DFT results

W3GeSi5 (Fmm2) | GGA-PBE | unit-cell volume: 503.7 Å³ | number of atoms in the cell: 36
PbAlAgO4 (I-4) | GGA-PBEsol | volume of the conventional unit cell: 686.2 Å³ | number of formula units Z: 6